DFT results

NaDyS2 in R-3m, at 300 K / r²SCAN / phonon frequency below which 50% of the heat is carried for a grain size of 100 nm 78 cm⁻¹ / phonon frequency below which 90% of the heat is carried for a grain size of 100 nm 156 cm⁻¹
V2Ni in Fmmm / r²SCAN / min. optical phonon freq. at Γ (imag. as negative) 144.5 cm⁻¹